Task: estimate the r2SCAN meta-GGA result for CaYb$_2$O$_4$ in Pnma.
Answer: 11 component of the elastic stiffness tensor in Voigt notation 169 GPa, 12 component of the elastic stiffness tensor in Voigt notation 77.0 GPa, 13 component of the elastic stiffness tensor in Voigt notation 46.7 GPa, 22 component of the elastic stiffness tensor in Voigt notation 304 GPa, 23 component of the elastic stiffness tensor in Voigt notation 83.6 GPa and 33 component of the elastic stiffness tensor in Voigt notation 237 GPa

Task: estimate the r²SCAN+rVV10 result for gamma-gallium monoselenide in R3m.
Answer: 11 component of the elastic stiffness tensor in Voigt notation 105 GPa, 12 component of the elastic stiffness tensor in Voigt notation 27.1 GPa, 13 component of the elastic stiffness tensor in Voigt notation 10.4 GPa, 33 component of the elastic stiffness tensor in Voigt notation 32.5 GPa, 44 component of the elastic stiffness tensor in Voigt notation 9.9 GPa and 14 component of the elastic stiffness tensor in Voigt notation 2.7 GPa